1. Sc4Au6LiCu [I4mm]: PBEsol enthalpy of formation -0.72 eV per atom
2. In [Pmmm]: r2SCAN+rVV10 enthalpy of formation 0.02 eV per atom
3. Ca3Ga3Ge2SbO14 [P321]: HSE06 enthalpy of formation -2.22 eV per atom
4. SrMg2Bi2 [P-3m1]: r2SCAN+rVV10 enthalpy of formation -0.75 eV per atom
5. grossular (Ca3Al2Si3O12): revPBE+D3 enthalpy of formation -3.05 eV per atom; vs measured: formation enthalpy -6640 kJ/mol (grossular, 298 K)
6. ZrRu3O8 [Immm]: vdW-DF (remark: doubtful: it includes the strain energy of another functional's geometry) enthalpy of formation -1.73 eV per atom
7. K3Tl2InI6 [Cm]: MS2 (remark: doubtful: it includes the strain energy of another functional's geometry) enthalpy of formation -1.10 eV per atom
8. NiBO3 [Cmcm]: r²SCAN enthalpy of formation -1.70 eV per atom